Computed values

* InN in F-43m: r²SCAN+rVV10 volume of the unit cell 123.8 Å³, number of atoms in the cell 8
* SrCl2 in P63/mmc: vdW-DF3-opt1 unit cell volume 143.3 Å³, number of atoms in the cell 6, volume per atom 23.88 Å³
* Cu3GeO4 in Cmcm: r²SCAN+rVV10 conventional cell volume (32 atoms) 427.8 Å³
* AgCu2In in F-43m: DFT-LDA volume of the unit cell (Z = 4) 233.6 Å³
* Ni3AgPb2Bi in Cm: r2SCAN meta-GGA cell volume 264.8 Å³, number of atoms in the cell 14, volume per atom 18.91 Å³
* sinoite (Si2N2O): DFT (PBEsol) volume of the unit cell (Z = 4) 241.6 Å³
* Sr2Mg3ZnP4 in C2/m: LAK conventional cell volume 910.8 Å³, number of atoms in the cell 40
* UAl3 in Pm-3m: DFT (PBEsol) (remark: not the ground state) cell volume (Z = 1) 75.06 Å³
* Pb3P2Se6 in P-3: SevenNet-l3i5 (machine-learned potential) volume of the conventional unit cell 326.2 Å³, number of formula units Z 1
* MnCl2F in C2/c: r²SCAN+U+rVV10 volume of the conventional unit cell 314.6 Å³, number of atoms in the cell 16, volume per atom 19.66 Å³
* BaSr3In4As4 in I4mm: r2SCAN meta-GGA unit-cell volume 764.0 Å³, number of formula units Z 2
* MnF2 in Fm-3m: r²SCAN+U+rVV10 cell volume V 137.0 Å³, number of atoms in the cell 12
* CsCl-type NiMn: HSE06 hybrid DFT cell volume V (Z = 1) 25.93 Å³, volume per atom 12.97 Å³
* SnGe4SiN8 in I-4: SCAN unit-cell volume (28 atoms) 327.7 Å³
* Eu2OTe in R-3m: MACE-MPA-0 (machine-learned potential) cell volume V (hexagonal axes, 12 atoms) 288.0 Å³
* InGa2Al3PN5 in Cm: PET-MAD-S 1.6 (machine-learned potential) cell volume (24 atoms) 310.3 Å³